Computed values

r2SCAN+rVV10 predicts that C4H12CuN10O2 (P21/c) has an electrons per atom (filled shells, Cu 3d) of 9.3, a band centre from the valence band top (filled shells, Cu 3d) of -2.28 eV, an electrons per atom (filled shells, C 2p) of 2.5, a band centre from the valence band top (filled shells, C 2p) of -6.29 eV, an electrons per atom (filled shells, O 2p) of 5.0 and a band centre from the valence band top (filled shells, O 2p) of -4.58 eV.